First-principles data

Task: estimate the PBEsol result for ZnGaF5 (space group Immm) (+3% uniaxial strain along [100]).
Answer: volume 13.0 Å³ per atom

Q: What does HSE06+D3 give for trigonal Bi4As2Te3 (space group P-3m1)?
A: The calculated band gap is 0.46 eV.

Task: estimate the HSE06+D3 result for tetragonal GaCdAgBaPo4 (space group I-4).
Answer: calculated band gap 0.00 eV

Q: What does HSE06 with spin–orbit coupling give for tetragonal Hg4BeSe5 (mercury beryllium selenide) (space group I-4)?
A: The undoped Seebeck coefficient (300 K) is -700 μV/K, the undoped Seebeck coefficient (600 K) is -341 μV/K and the undoped Seebeck coefficient (900 K) is -226 μV/K.

Task: estimate the r²SCAN result for double half-Heusler InNi2Ti2Sb.
Answer: electron density of states mass 1.9 m_e, effective density of conduction states at 300 K 6.6e+19 per cm³, distance to the next conduction band 0.00 eV, hole mass 1.5 m_e, hole density of states mass 5.5 m_e and effective density of valence states at 300 K 3.2e+20 per cm³

Q: What does r2SCAN+rVV10 with HSE06 band edges give for the point defect Mg_Li in trigonal LiCaYBr6 (lithium calcium yttrium bromide) (space group P-31c) (at the defect's most favorable μ limit) (remark: further charges may be stable)?
A: The formation energy with Fermi level at valence band top (charge +1) is -3.40 eV, the formation energy with Fermi level at valence band top (charge 0) is 0.91 eV and the formation energy with Fermi level at valence band top (charge -1) is 6.62 eV.

Q: What does r²SCAN give for Ca3La2PuN6 (space group C2/m)?
A: The hole mass (along b) is 2.4 m_e, the hole mass (at 2° from a) is 3.0 m_e and the hole mass (at 2° from the normal to the ab plane) is 22 m_e.

Task: estimate the HSE06 result for the point defect V_Hf in monoclinic Hf3O3N2 (space group Cm) (site at 0.06 0 0.69, multiplicity 2, Wyckoff letter a).
Answer: transition level above valence band (+4/+2) 0.72 eV, transition level below conduction band (+4/+2) 3.83 eV, transition level above valence band (+2/+1) 1.22 eV and transition level below conduction band (+2/+1) 3.33 eV

Q: What does MACE-MPA-0+D3(BJ) (machine-learned potential) give for the point defect O_As (next to 1 Ga and 3 In) in monoclinic In2GaAlAs4 (indium gallium aluminum arsenide) (space group Pm) (1 in every 16 substituted)?
A: The substitution energy is -2.03 eV.

Task: estimate the r2SCAN+rVV10 with HSE06 band edges result for cubic CsBr(110) grown on cubic GaAs(100).
Answer: valence offset (film less substrate) -2.45 eV and conduction offset (film less substrate) 1.81 eV

Q: What does r²SCAN give for tetragonal BaTiNiP2 (barium titanium nickel phosphide) (space group I-4m2)?
A: The bulk over shear modulus is 1.89, the longitudinal sound speed is 5.06 km/s, the transverse sound speed is 2.82 km/s, the mean sound speed is 3.14 km/s, the Debye temperature is 343 K and the minimum lattice thermal conductivity is 0.80 W/(m K).

Task: estimate the r²SCAN result for tetragonal intermetallic Sc2HfAg (space group P4/mmm).
Answer: permittivity at 633 nm (ε1) -7.2 and permittivity at 633 nm (ε2) 18

Q: What does r²SCAN give for monoclinic Sr2MoO5 (strontium molybdenum oxide) (space group C2/m)?
A: The electron mass (at 17° from c) is 7.2 m_e, the electron mass (along b) is 7.9 m_e and the electron mass (at 17° from the normal to the bc plane) is 15 m_e.

Task: estimate the r²SCAN result for NaCu3F7 (space group C2/c) (at 300 K).
Answer: median speed (heat carriers along the worst direction) 1.4 km/s and median lifetime (heat carriers along the worst direction) 2.7 ps

Task: estimate the r2SCAN+rVV10 result for orthorhombic NbW3S8 (niobium tungsten sulfide) (space group Pmm2).
Answer: elastic constant (C44) 13.3 GPa, elastic constant (C55) 88.5 GPa and elastic constant (C66) 13.4 GPa

Task: estimate the r2SCAN+rVV10 result for trigonal SnGeSe3 (space group P-31m).
Answer: elastic constant (C11) 78.0 GPa, elastic constant (C12) 29.7 GPa, elastic constant (C13) 13.3 GPa, elastic constant (C33) 36.9 GPa, elastic constant (C44) 8.2 GPa and elastic constant (C15) 4.5 GPa

Task: estimate the r2SCAN+rVV10 with HSE06 band edges result for the point defect B_Si in tetragonal SiSe2 (space group I-42d) (remark: further charges may be stable).
Answer: zero phonon line (electron capture at charge 0) 2.42 eV, relaxation energy (electron capture at charge 0) 0.50 eV, mean phonon energy (electron capture at charge 0) 36 meV, lower bound on the Huang Rhys factor (electron capture at charge 0) 13.7, classical barrier to nonradiative capture (electron capture at charge 0) 1.84 eV and emission peak if radiative (electron capture at charge 0) 1.92 eV

Q: What does HSE06 give for trigonal K3CdNp2O9 (potassium cadmium neptunium oxide) (space group P-3m1)?
A: The calculated band gap is 2.21 eV.

Task: estimate the r2SCAN with spin–orbit coupling result for hexagonal GeSb4Te7 (remark: The undoped crystal's own electrons and holes change the coefficient by 10 μV/K or more up to 10¹⁸ per cm³ at 300 K, up to 10¹⁹ at 600 K and up to 10²⁰ at 900 K, and the second set's often at heavier doping and lower temperature too. Those values hang on the gap, and on giving electrons and holes the same relaxation time. r2SCAN usually makes a gap too narrow. HSE06 gives these bands a gap of 0.10 eV).
Answer: undoped conductivity over relaxation time (600 K) 1.5 ×10¹⁸ per Ω m s and undoped conductivity over relaxation time (900 K) 3.7 ×10¹⁸ per Ω m s

Task: estimate the r2SCAN+rVV10 result for monoclinic Rb2Ag2MgBr6 (rubidium silver magnesium bromide) (space group C2/m).
Answer: mean Bader charge (Rb) 0.86 e, mean Bader charge (Ag) 0.46 e, mean Bader charge (Mg) 1.71 e and mean Bader charge (Br) -0.73 e

Q: What does HSE06 give for tetragonal CsPb2F5 (cesium lead fluoride) (space group I4/mmm)?
A: The calculated band gap is 4.82 eV.

Task: estimate the HSE06+D3 result for a sheet of VOF2 (space group Imm2) (1 layer).
Answer: cleavage energy 0.22 J/m²

Task: estimate the r2SCAN+U result for tetragonal CuMg30CrO32 (copper magnesium chromium oxide) (space group P4/mmm).
Answer: mean Bader charge (Cu) 0.68 e, mean Bader charge (Mg) 1.74 e, mean Bader charge (Cr) 1.78 e and mean Bader charge (O) -1.71 e

Task: estimate the the RPA on the volume (on r2SCAN's orbitals) result for monoclinic Na3PtO4 (sodium platinum oxide) (space group P2/c).
Answer: volume by the RPA 11.72 Å³ per atom

Q: What does TM give for rhombohedral TlSiP (space group R3m) (remark: doubtful: it includes the strain energy of another functional's geometry)?
A: The formation energy is 0.26 eV per atom.

Q: What does HSE06 give for orthorhombic Ca2ZnAs2 (calcium zinc arsenide) (space group Cmc21)?
A: The calculated least direct gap is 1.64 eV and the calculated band gap with spin-orbit coupling is 1.50 eV.

Task: estimate the r2SCAN+rVV10 result for NiAl(110) on ZrSiO4(100) (zircon structure) (remark: this method failed its lab check).
Answer: work of separation 0.84 J/m², work of adhesion (at most twice the metal's surface energy) 0.84 J/m² and contact angle 126 degrees

Task: estimate the r2SCAN+SOC result for hexagonal SrLiSi (strontium lithium silicide) (space group P63/mmc).
Answer: volume 25.0 Å³ per atom

Q: What does r2SCAN+U shifted to the HSE06 gap give for triclinic V6O7F5 (space group P1)?
A: The calculated onset above band gap is 0.11 eV, the onset of direct absorption at 10 per μm is 1.76 eV, the direct absorption at 589 nm is 22 per μm and the efficiency of an ideal solar cell 0.5 μm thick by direct absorption is 27.3 %.

Task: estimate the r2SCAN and HSE06 result for rhombohedral PdRuF6 (palladium ruthenium fluoride) (space group R-3).
Answer: static dielectric constant 5.7

Q: What does PBE0 give for rock salt PbTe (space group Fm-3m) (geometry from r2SCAN plus rVV10 nonlocal correlation)?
A: The calculated band gap is 1.69 eV.
When it is measured, the band gap is 0.32 eV (298 K).

Task: estimate the r2SCAN+U shifted to the HSE06 gap result for ZnCoMnF6 (space group P-31c).
Answer: refractive index at 589 nm (across c) 1.55 and refractive index at 589 nm (along c) 1.52